1. SiH glass (atomic ratio Si:H = 76:24, 2.129 g/cc): r2SCAN+rVV10 (remark: a learned potential made the glass) average Born effective charge of H -0.66 e, average Born effective charge of Si 0.21 e